* tetragonal TaNb$_2$W$_5$ (I4/mmm): r2SCAN mean Bader charge on tantalum atoms 0.74 e, mean Bader charge on niobium atoms 0.71 e, mean Bader charge on tungsten atoms -0.43 e
* tetragonal HfTiNbIn (P4mm): r2SCAN+SOC electronic DOS in a window of about ±0.2 eV centered on the Fermi energy 0.919 states/eV per atom, ⟨v$_F$⟩ 3.469 10⁵ m/s
* triclinic RbRuBrCl$_6$ (P1): r2SCAN+rVV10 effective mass of electrons in the [01$\bar{1}$] direction 5.2 m₀, electron effective mass at 17° from the normal to the bc plane 41 m₀
* tetragonal YInOSe$_2$ (P4/nmm): r2SCAN B$_0$ 78 GPa
* barium tungsten oxide-II, W interstitial: DD-RSH-CAM (5+/6+) level relative to the valence band maximum 3.06 eV, (5+/6+) level's depth below the conduction band minimum 3.48 eV, (0/+) level relative to the valence band maximum 4.90 eV, donor ionization energy (0/+) 1.64 eV, acceptor ionization energy (-/0) 5.54 eV, (-/0) level's depth below the conduction band minimum 1.00 eV
* rhombohedral K$_3$Tl$_3$PbBr$_8$ (R$\bar{3}$m): r2SCAN shifted to the HSE06 gap+SOC ordinary index n$_o$ at 589 nm (E ⊥ c) 1.98, n$_c$(589 nm) 2.01
* SrO4Cl2 (Ccce), sheet, 1 layer: PBEsol+D3 cleavage energy 0.36 J m-2
* 4H-SiC(000$\bar{1}$)–Zr interface: r2SCAN with HSE06 band edges (remark: this method failed its lab check) n-type Schottky barrier height 0.90 eV, p-type Schottky barrier height 2.23 eV